Simulation summary

DFT (r2SCAN) gives Hf3Sb2Zr2 [C2/m] an E_above_hull of 95 meV per atom, a cohesive energy of the solid of 5.55 eV/atom, a N(EF) of 0.74 per eV per atom, a bare electronic specific heat coefficient γ of 12.11 mJ/(mol K²), a theoretical density of 10.06 g/cm3 and a SOC-corrected formation energy of -0.477 eV/atom.
DFT (r2SCAN) gives ordered Hf2.5Zr0.5Zn2 [P4/mmm] an E_above_hull of 56 meV per atom, a cohesive energy of the solid of 4.52 eV/atom, a N(EF) of 0.47 per eV per atom, a bare electronic specific heat coefficient γ of 5.60 mJ/(mol K²), a theoretical density of 11.02 g/cm3 and a SOC-corrected formation energy of -0.185 eV/atom.
DFT (r2SCAN) predicts that α-protactinium (Pa) has an E_above_hull of 0.0 meV per atom, a cohesive energy of the solid of 6.37 eV/atom, a N(EF) of 2.16 per eV per atom, a bare electronic specific heat coefficient γ of 5.08 mJ/(mol K²) and a theoretical density of 15.67 g/cm3. In the lab, it shows a cohesive energy of 563 kJ/mol (standard enthalpy of atomization), a Sommerfeld coefficient of 5 mJ/(mol K²) (single crystal, small sample calorimetry) and a density of 15.37 g/cm³ (body-centred tetragonal, 293 K, X-ray).
DFT (r2SCAN) gives Sc6Cu2In [Immm] an E_above_hull of 33 meV per atom, a cohesive energy of the solid of 4.08 eV/atom, a N(EF) of 0.65 per eV per atom, a bare electronic specific heat coefficient γ of 13.77 mJ/(mol K²) and a theoretical density of 4.45 g/cm3.
r2SCAN+rVV10 gives BiY2 [P4/nmm] an E_above_hull of 1 meV per atom, a cohesive energy of the solid of 4.53 eV/atom, a N(EF) of 0.61 per eV per atom, a bare electronic specific heat coefficient γ of 4.32 mJ/(mol K²), a theoretical density of 7.29 g/cm3 and a SOC-corrected formation energy of -0.762 eV/atom.
DFT (r2SCAN) gives Ca2Ga2Ru [Immm] an E_above_hull of 45 meV per atom, a cohesive energy of the solid of 3.64 eV/atom, a N(EF) of 0.52 per eV per atom, a bare electronic specific heat coefficient γ of 6.15 mJ/(mol K²) and a theoretical density of 4.84 g/cm3.
DFT (r2SCAN) predicts that BaRhAgGe [P4/nmm] has an E_above_hull of 70 meV per atom, a cohesive energy of the solid of 4.11 eV/atom, a N(EF) of 0.44 per eV per atom, a bare electronic specific heat coefficient γ of 4.16 mJ/(mol K²) and a theoretical density of 7.04 g/cm3.
DFT (r2SCAN) predicts that La2Mg3Co2 [C2/m] has an E_above_hull of 109 meV per atom, a cohesive energy of the solid of 3.21 eV/atom, a N(EF) of 0.53 per eV per atom, a bare electronic specific heat coefficient γ of 8.75 mJ/(mol K²) and a theoretical density of 4.73 g/cm3.
DFT (r2SCAN) gives AuGa3Sr2 [P-6m2] an E_above_hull of 31 meV per atom, a cohesive energy of the solid of 3.22 eV/atom, a N(EF) of 0.63 per eV per atom, a bare electronic specific heat coefficient γ of 8.94 mJ/(mol K²), a theoretical density of 6.24 g/cm3 and a SOC-corrected formation energy of -0.642 eV/atom.
r2SCAN+rVV10 gives CoSe4V [Pmn21] an E_above_hull of 21 meV per atom, a cohesive energy of the solid of 4.04 eV/atom, a N(EF) of 0.28 per eV per atom, a bare electronic specific heat coefficient γ of 3.96 mJ/(mol K²) and a theoretical density of 6.08 g/cm3.
DFT (r2SCAN) gives Au3Ca4 [R-3m] an E_above_hull of 58 meV per atom, a cohesive energy of the solid of 3.38 eV/atom, a N(EF) of 0.82 per eV per atom, a bare electronic specific heat coefficient γ of 13.58 mJ/(mol K²), a theoretical density of 6.71 g/cm3 and a SOC-corrected formation energy of -0.738 eV/atom.
DFT (r2SCAN) predicts that LaPPd2Sn [P4/nmm] has an E_above_hull of 60 meV per atom, a cohesive energy of the solid of 4.76 eV/atom, a N(EF) of 0.38 per eV per atom, a bare electronic specific heat coefficient γ of 4.50 mJ/(mol K²), a theoretical density of 8.32 g/cm3 and a SOC-corrected formation energy of -1.004 eV/atom.
DFT (r2SCAN) predicts that AlNbZr2 [P4/mmm] has an E_above_hull of 80 meV per atom, a cohesive energy of the solid of 5.57 eV/atom, a N(EF) of 1.07 per eV per atom, a bare electronic specific heat coefficient γ of 10.12 mJ/(mol K²) and a theoretical density of 6.29 g/cm3.
DFT (r2SCAN) predicts that Pd3Au3Ga2 [P-62m] has an E_above_hull of 37 meV per atom, a cohesive energy of the solid of 3.90 eV/atom, a N(EF) of 0.47 per eV per atom, a bare electronic specific heat coefficient γ of 8.80 mJ/(mol K²), a theoretical density of 13.77 g/cm3 and a SOC-corrected formation energy of -0.368 eV/atom.
DFT (r2SCAN) predicts that Cu4Ge4Hf3 [Immm] has an E_above_hull of 46 meV per atom, a cohesive energy of the solid of 4.97 eV/atom, a N(EF) of 0.40 per eV per atom, a bare electronic specific heat coefficient γ of 10.4 mJ/(mol K²), a theoretical density of 10.59 g/cm3 and a SOC-corrected formation energy of -0.403 eV/atom.
DFT (r2SCAN) predicts that BaHg4 [I4/mmm] has an E_above_hull of 0.0 meV per atom, a cohesive energy of the solid of 1.22 eV/atom, a N(EF) of 0.41 per eV per atom, a bare electronic specific heat coefficient γ of 4.80 mJ/(mol K²), a theoretical density of 10.86 g/cm3 and a SOC-corrected formation energy of -0.464 eV/atom.
DFT (r2SCAN) predicts that AuCu5Pd12 [C2/m] has an E_above_hull of 26 meV per atom, a cohesive energy of the solid of 4.06 eV/atom, a N(EF) of 1.09 per eV per atom, a bare electronic specific heat coefficient γ of 46.4 mJ/(mol K²), a theoretical density of 11.61 g/cm3 and a SOC-corrected formation energy of -0.058 eV/atom.
DFT (r2SCAN) predicts that Al2Ga2LaY [P-3m1] has an E_above_hull of 30 meV per atom, a cohesive energy of the solid of 4.16 eV/atom, a N(EF) of 0.45 per eV per atom, a bare electronic specific heat coefficient γ of 6.42 mJ/(mol K²) and a theoretical density of 5.06 g/cm3.
DFT (r2SCAN) predicts that V3Fe3Al2 [R3m] has an E_above_hull of 54 meV per atom, a cohesive energy of the solid of 4.61 eV/atom, a N(EF) of 0.03 per eV per atom, a bare electronic specific heat coefficient γ of 0.48 mJ/(mol K²) and a theoretical density of 6.43 g/cm3.
DFT (r2SCAN) predicts that Ga4ScSr [P6/mmm] has an E_above_hull of 27 meV per atom, a cohesive energy of the solid of 3.45 eV/atom, a N(EF) of 0.28 per eV per atom, a bare electronic specific heat coefficient γ of 3.96 mJ/(mol K²) and a theoretical density of 5.21 g/cm3.
DFT (r2SCAN) predicts that La3Cu2Ge3 [Cmcm] has an E_above_hull of 65 meV per atom, a cohesive energy of the solid of 4.64 eV/atom, a N(EF) of 0.77 per eV per atom, a bare electronic specific heat coefficient γ of 14.56 mJ/(mol K²) and a theoretical density of 6.78 g/cm3.
DFT (r2SCAN) gives Ag3CuSn4Sr2 [P-4m2] an E_above_hull of 39 meV per atom, a cohesive energy of the solid of 3.25 eV/atom, a N(EF) of 0.39 per eV per atom, a bare electronic specific heat coefficient γ of 9.2 mJ/(mol K²), a theoretical density of 6.95 g/cm3 and a SOC-corrected formation energy of -0.341 eV/atom.
DFT (r2SCAN) gives Ir5Mg2Si2Sn [P4/mbm] an E_above_hull of 37 meV per atom, a cohesive energy of the solid of 5.71 eV/atom, a N(EF) of 0.24 per eV per atom, a bare electronic specific heat coefficient γ of 5.7 mJ/(mol K²), a theoretical density of 12.73 g/cm3 and a SOC-corrected formation energy of -0.520 eV/atom.
DFT (r2SCAN) predicts that BCCuY [P4/nmm] has an E_above_hull of 28 meV per atom, a cohesive energy of the solid of 5.89 eV/atom, a N(EF) of 0.23 per eV per atom, a bare electronic specific heat coefficient γ of 2.20 mJ/(mol K²) and a theoretical density of 5.78 g/cm3.